Simulation summary

r²SCAN predicts that SnHgSe2 (P4/mmm) has a ρ of 7.854 g/cm^3, an average nearest-neighbour interatomic distance of 2.929 Å, an a-axis lattice constant of 4.151 Å, a length of lattice vector c of 5.857 Å and a mean distance d_avg of the 6 nearest atoms from the Hg site of 2.933 Å. r²SCAN+D4 gives trigonal Ge₂S₅Sb₂ (P-3m1) a ρ of 4.55 g/cm^3 and an energy relative to competing phases of 119 meV atom⁻¹. r²SCAN gives tetragonal AtCd₂P (I-42d) a ρ of 5.805 g/cm^3, an average nearest-neighbour interatomic distance of 2.655 Å, an a-axis lattice constant of 6.493 Å, a length of lattice vector c of 12.64 Å and a mean distance d_avg of the 2 nearest atoms from the Cd site of 2.478 Å. r²SCAN gives orthorhombic HfIr₄Ti₃ (Imm2) a ρ of 14.61 g/cm^3, an average nearest-neighbour interatomic distance of 2.671 Å, an a-axis lattice constant of 5.920 Å, a cell length b of 6.939 Å, a length of lattice vector c of 6.038 Å and a mean bond length at the Ti site for 14-fold coordination of 2.917 Å.